Computed values

compound	method	depth of the self-trapped hole's level [eV]	hole self-trapping energy [eV]
nordenskiöldine (CaSn(BO3)2)	DFT (r2SCAN)	2.01	0.747